Computed values

- TaSi2P4 in R3m: r2SCAN+D4 formation energy from the elements -0.38 eV atom⁻¹
- Mn2NiAl3 in P4/mmm: DFT (PBEsol) net magnetic moment μ 0.70 μ_B/atom
- strontium palladium nitride Sr6PdN in C2/m: r2SCAN+rVV10 main component Vzz of the EFG tensor at N -0.39 ×10²¹ V/m², asymmetry parameter η of the N EFG tensor 0.10, N quadrupolar coupling magnitude 0.194 MHz, highest-frequency N NQR line 0.151 MHz
- YxBi1−xInO3 (x = 0.5)/PbTiO3, (001) orientation, at the in-plane lattice constant of PbTiO3: a dielectric-dependent hybrid+SOC VBM of the first layer relative to the second layer -0.137 eV, calculated energy gap of the first layer 4.193 eV, calculated energy gap of the second layer 2.467 eV
- MgRuSn4 in I4/mcm, (001) surface, ending in half a plane of Mg over 2 Sn: r2SCAN meta-GGA displacement of surface magnesium atoms away from the middle of the slab -0.33 angstrom
- NbOI3 in C2, holes: HSE06+SOC absolute Seebeck coefficient S(T = 300 K) at doping level N = 1e+18 cm⁻³ 579 μV K⁻¹, absolute Seebeck coefficient S(T = 300 K) at doping level N = 1e+19 cm⁻³ 384 μV K⁻¹, absolute Seebeck coefficient S(T = 300 K) at doping level N = 1e+20 cm⁻³ 203 μV K⁻¹, absolute Seebeck coefficient S(T = 300 K) at doping level N = 1e+21 cm⁻³ 40 μV K⁻¹
- ZrSBr in Pmmn: r2SCAN+rVV10 exfoliation energy 17.3 meV/Å^2
- K5BrCl4 in R-3m: r2SCAN+SOC SOC-induced valence-band spin splitting 0.00 meV, spin-splitting parameter α of the valence band 0.00 eV Å, conduction-band spin splitting 0.00 meV, linear spin-splitting coefficient of the conduction band 0.00 eV Å
- Sc5SeS4 in R-3m: r2SCAN meta-GGA a-axis resistivity at 300 K 45 uOhm cm, c-axis resistivity at 300 K 68 uOhm cm
- Ca-Ni-Al-Sn compound Ca3NiAl3Sn2 in P-62m: r2SCAN meta-GGA Ca 3d partial density of states at the Fermi level per eV per Ca atom 0.24, Ni 3d partial density of states at the Fermi level per eV per Ni atom 0.20, Al 3p partial density of states at the Fermi level per eV per Al atom 0.28, Sn 5s partial density of states at the Fermi level per eV per Sn atom 0.011, Sn 5p partial density of states at the Fermi level per eV per Sn atom 0.39
- Pd-Pt-Au compound Pd5PtAu2 in Pbam: r2SCAN meta-GGA Pd 4d partial density of states at the Fermi level per eV per Pd atom 1.28, Pt 5d partial density of states at the Fermi level per eV per Pt atom 1.58, Au 5d partial density of states at the Fermi level per eV per Au atom 0.21
- rhodium palladium silicide RhPd3Si2 in Pmc2_1: r2SCAN meta-GGA elastic modulus c44 29.5 GPa, elastic modulus c55 113 GPa, elastic modulus c66 66.0 GPa
- K3Zn2HF6 in I4/mmm: r2SCAN meta-GGA main component Vzz of the EFG tensor at Zn -4.90 ×10²¹ V/m², asymmetry parameter η of the Zn EFG tensor 0.00, Zn quadrupolar coupling magnitude 14.4 MHz, highest-frequency Zn NQR line 4.33 MHz, main component Vzz of the EFG tensor at H 0.99 ×10²¹ V/m², asymmetry parameter η of the H EFG tensor 0.00
- PdPtAgSb in F-43m: r2SCAN meta-GGA elastic modulus c11 157 GPa, elastic modulus c12 142 GPa, elastic modulus c44 46.3 GPa
- CsRbAgSb in P21/m: r2SCAN meta-GGA (remark: without LO-TO splitting) highest phonon wavenumber at q = 0 (without LO–TO splitting) 188 1/cm
- Zr-Ti-Ni compound ZrTiNi in P4/nmm: DFT (PBEsol) C33 180.3 GPa, C44 55.78 GPa, Poisson's ratio νH in the Hill approximation 0.347, isotropic aggregate VP 5.431 km s⁻¹, polycrystalline transverse sound velocity 2.626 km s⁻¹, Debye temperature ΘD from the average sound velocity 348.7 K
- damiaoite (PtIn2), (100) face, outermost layer a half-occupied layer of In, subsurface Pt: r2SCAN meta-GGA mean of the two principal surface stresses (tension positive) 0.4 N/m
- silver calcium lead bromide Ag2CaPbBr6 in R3: DFT (PBEsol) cell volume per atom 29.5 Å3/atom
- gallium(III) sulfide (Ga2S3) in I4_1md, electron transport: r2SCAN+SOC absolute Seebeck coefficient S(T = 600 K) at doping level N = 1e+18 cm⁻³ -642 μV K⁻¹, absolute Seebeck coefficient S(T = 600 K) at doping level N = 1e+19 cm⁻³ -445 μV K⁻¹, absolute Seebeck coefficient S(T = 600 K) at doping level N = 1e+20 cm⁻³ -252 μV K⁻¹, absolute Seebeck coefficient S(T = 600 K) at doping level N = 1e+21 cm⁻³ -97 μV K⁻¹
- hexagonal perovskite Ba3CaRu2O9, Cl substitutional on O (next to 1 Ru), 1 in 18: DFT (PBEsol) (remark: not the ground state) net spin magnetic moment per cell 7 Bohr magnetons, largest on-site spin moment 1.004 Bohr magnetons
- rubidium rhodium fluoride Rb3RhF7 in Cm: HSE06 hybrid DFT maximum absolute site-projected moment within Rh spheres 0.62 Bohr magnetons
- calcium cobalt gold nitride Ca2CoAuN in P4/mmm: r2SCAN meta-GGA incompressibility 83 GPa
- BaSrPdPtH8 in Cm: r2SCAN meta-GGA formation energy from the elements -0.55 eV atom⁻¹
- mercury zinc sulfide Hg3ZnS4 in P-43m: HSE06+SOC number density of carriers of each sign without doping at 600 K 1.1e+15 cm⁻³, number density of carriers of each sign without doping at 900 K 6e+16 cm⁻³